Calculated properties

## ordered HfSnTe2.5S1.5 (P1)
PET-OMat-S (machine-learned potential) results
remark: doubtful: it includes the strain energy of another functional's geometry
excess enthalpy over a mechanical mixture of C2/m HfSnS4 and C2/m HfSnTe4: 3.771 meV per atom